crystal & symmetry & case & theory & remark & result & measured \\
\hline
(1 1 0)-oriented CdZnTe$_2$ surface & No. 26 & 3.8 Å thin film & PBEsol & - & surface ionization potential (IP) 5.4 eV & - \\
rubidium hydrosulfide (RbSH) & No. 11 & - & r2SCAN+rVV10 & - & formation energy per atom -0.9 eV per atom & RbSH (R-3m): formation enthalpy = -268.2 kJ/mol (298 K) \\
silica (SiO$_2$) & No. 180 & (11$\bar{2}$0) surface plane, terminated by half a plane of Si over 2 O, from the bulk band edges & HSE06 & - & CBM depth below vacuum 1.6 eV & SiO2 (amorphous): surface electron affinity = 0.9 eV (300 K, approximate) \\
Li3Y(BO3)2 & P21/c & at 300 K & r²SCAN & - & κ$_L$ along a 3.8 W/(m K); b-axis lattice thermal conductivity 3.0 W/(m K); κ$_L$,c 3.1 W/(m K) & - \\
Ta$_2$WGe$_6$ & No. 21 & - & r²SCAN & - & imaginary part of the interband dielectric function at 0.5 eV 49; imaginary part of the interband dielectric function at 0.75 eV 46; imaginary part of the interband dielectric function at 1 eV 34; imaginary part of the interband dielectric function at 1.25 eV 20; imaginary part of the interband dielectric function at 1.5 eV 18; imaginary part of the interband dielectric function at 2 eV 32 & - \\
titanium aluminide (TiAl) & No. 227 & - & HSE12 & doubtful; without LO-TO splitting & top zone-centre optical mode 294 cm⁻¹ & - \\
SiC$_3$ & No. 216 & - & HSE06 & - & calculated direct band gap 1.85 eV & - \\
Sc$_2$O(TeO$_3$)$_2$ & No. 15 & - & r²SCAN & - & hole effective mass along [100] 5.9 m_e; effective hole mass parallel to b 6.5 m_e; out-of-plane hole effective mass (⊥ ab) 22 m_e & - \\
SrRhZn$_2$Ga & No. 123 & - & r²SCAN & - & plasma frequency 3.10 eV; root-mean-square Fermi velocity 4.76 ×10⁵ m/s; figure of merit ρ$_{0λ}$ 28.5 ×10⁻¹⁶ Ω m²; lowest plasma frequency ω$_p$ 3.00 eV; Drude plasma energy (maximum over directions) 3.31 eV; best-axis ρλ 25.5 ×10⁻¹⁶ Ω m² & - \\
LaI4 & P-1 & - & rev-vdW-DF2 & - & calculated E$_g$ (freestanding monolayer) 1.62 eV & - \\
Zr$_{10}$GeSb$_6$ & No. 162 & - & r²SCAN & - & absorption cross section per unit volume of a small sphere in water from 400 to 700 nm 16 μm²/μm³; absorption cross section per unit volume of a small sphere in water from 700 to 1350 nm 5.0 μm²/μm³ & - \\
YAu$_2$GaAl & No. 129 & - & r²SCAN & - & mean atomic volume 20 Å³ per atom & - \\
Ca$_2$InVO$_6$ & No. 14 & - & r²SCAN & - & In quadrupolar coupling constant C$_Q$ (absolute value) 37.3 MHz; highest ν$_{NQR}$(In) 6.14 MHz; electric field gradient V$_{zz}$ at V 0.72 ×10²¹ V/m²; asymmetry parameter of the electric field gradient at V 0.93; V quadrupolar coupling constant C$_Q$ (absolute value) 0.906 MHz; highest ν$_{NQR}$(V) 0.176 MHz & - \\
TiSnSe$_2$Te$_2$ & No. 10 & 2D sheet, 1-layer & rVV10 & - & formation energy per atom -0.4 eV per atom & - \\
(1 1 0)-oriented Ti$_4$Nb$_4$Ir surface & No. 139 & 13.6 Å thin film & r²SCAN & - & surface energy γ 2.2 J m-2 & - \\
Mg$_4$CdTe$_5$ & No. 82 & - & r²SCAN & - & calculated E$_g$ 2.7 eV & - \\
CsVP$_2$S$_7$ & No. 5 & - & HSE06 & - & high-frequency relative permittivity 4.47; real part of the refractive index 2.11; n$_{max}$ − n$_{min}$ 0.480; sub-bandgap reflectance 0.128; clamped-ion polarisability 36.8 Å³ per formula unit & - \\
Ag$_2$IrF$_6$ & No. 162 & neutral vacant Ag site, 27 atoms per supercell, pure elements as reference & r2SCAN+rVV10 & doubtful: it includes the strain energy of another functional's geometry & ΔE$_f$ 0.3 eV & - \\
La$_2$MgIr$_3$Al$_4$ & No. 115 & - & r²SCAN & - & hyperbolic bandwidth 0.00 eV; mean imaginary part of the interband dielectric function from 800 to 2500 nm 40 & - \\
Sr$_2$PAt & No. 166 & - & mTASK & - & calculated maximum bandgap in the neighbourhood of the Fermi energy 3.239 eV; calculated HOMO-LUMO energy gap ΔE$_{HL}$ 3.239 eV & - \\
TiRuAl & No. 63 & - & r²SCAN & - & elastic tensor component C$_{11}$ 324 GPa; elastic tensor component C$_{12}$ 141 GPa; elastic tensor component C$_{13}$ 104 GPa; elastic tensor component C$_{22}$ 225 GPa; elastic tensor component C$_{23}$ 117 GPa; elastic tensor component C$_{33}$ 333 GPa & - \\
Tb4Co3Ga16 & P4/mmm & - & r²SCAN & - & unscreened Drude plasma energy 2.75 eV; smallest principal Drude plasma energy ħω_p 1.56 eV; lowest plasmon excitation energy 14.82 eV; percentage of solar radiation absorbed by an opaque slab 41 %; fraction of daylight transmitted by a 10-nm-thick film 15 %; hyperbolic bandwidth 0.00 eV & - \\
Pd$_2$Pt$_4$Au & No. 12 & - & r²SCAN & - & electron occupation of the 4d subshell per palladium atom 9.3; DOS-weighted average of E − E$_F$ over occupied Pd 4d states -2.56 eV; electron occupation of the 5d subshell per platinum atom 8.9; DOS-weighted average of E − E$_F$ over occupied Pt 5d states -3.12 eV; electron occupation of the 5d subshell per gold atom 9.7; DOS-weighted average of E − E$_F$ over occupied Au 5d states -4.26 eV & - \\
PbPuRuO$_6$ & No. 163 & - & HSE06 & - & calculated direct band gap 1.91 eV & - \\